crystal, symmetry, system, functional, remark, net magnetization [Bohr magnetons per atom]
LaSbTe, #129, -, r2SCAN+rVV10, -, 0.00
WOsSi3, #107, -, DFT-r2SCAN, -, 0.00
HoNbO4, #15, -, DFT-r2SCAN, 4f moments left out, 0.00
KLi4Br5, #9, -, DFT-r2SCAN, -, 0.00
Rb2NiTe2, Immm, -, DFT-r2SCAN, -, 0.00
CaSiP2, #122, -, r2SCANh, -, 0.00
CeOs3Al2, #164, -, DFT-r2SCAN, -, 0.00
Sb2(AsO4)(PO4), Pm, -, DFT-r2SCAN, -, 0.00
BaY2ZnO5, #62, -, DFT-r2SCAN, -, 0.00
Ta4B3C, #63, -, DFT-PBE, -, 0.00
Ba2CaAs2, #156, -, r2SCAN+rVV10, -, 0.00
HfVO4, #65, under an applied pressure of 8 GPa, DFT-PBEsol, -, 0.17
Ca2FeN2, #139, -, DFT-r2SCAN, -, 0.00
Mg3Ge, #225, -, DFT-r2SCAN, -, 0.00
TiNbB4, #191, -, DFT-r2SCAN, -, 0.00
CsNa2Sb, Pmmn, -, r2SCAN+rVV10, -, 0.00
Mg2Mo3O8, #156, -, DFT-r2SCAN, -, 0.00
Ce2ZrO6, P-3m1, -, DFT-r2SCAN, -, 0.00
NH4SiH2Cl, #2, -, r2SCAN+rVV10, -, 0.00
Ba2Bi3, #71, -, DFT-PBE, -, 0.00
Al2VBO6, Pnma, -, r2SCAN+U, -, 0.00
Ti2MoCd, P4/mmm, -, r2SCAN+rVV10, -, 0.00
YMgTl, #216, -, DFT-r2SCAN, -, 0.00
Y3SnB, #221, -, r2SCAN+rVV10, -, 0.00